First-principles data

Crystal & Space group & Theory & Result \\
\hline
Hf4C3N & Pm-3m & PBEsol & mean linear thermal expansivity at 300 K 5.574 ×10⁻⁶ K⁻¹; Grüneisen parameter at 300 K 1.686; C$_P$(T = 300 K) 153.68 J/(mol K); absolute entropy at 298.15 K 160.24 J/(mol K) \\
NaSbTe2 & R-3m & PET-OMAD-S (machine-learned potential) & lowest zone-center optical phonon frequency (negative if imaginary) 69.97 1/cm; mean linear thermal expansivity at 300 K 27.59 ×10⁻⁶ K⁻¹; Grüneisen parameter at 300 K 1.891; C$_P$(T = 300 K) 102.56 J/(mol K); absolute entropy at 298.15 K 192.60 J/(mol K) \\